DFT results

| compound | symmetry | functional | result |
|---|---|---|---|
| Ba₂O₅W | Pnma | PBE | volume of the conventional unit cell (Z = 4) 510.5 Å³ |
| Bi₆Ca₅Cl₆NiO₁₂ | Amm2 | r2SCAN+rVV10 | unit cell volume 1078 Å³; number of formula units Z 2 |